Calculated properties

r2SCAN+rVV10 predicts that cubic Rb2TcCl6 [Fm-3m, cubic] has a volume of the conventional unit cell (Z = 4) of 960.5 Å³.
r2SCAN+rVV10 gives cubic Pd3Bi2S2 [I2_13, cubic] a volume of the unit cell of 578.5 Å³ and a number of atoms in the cell of 28.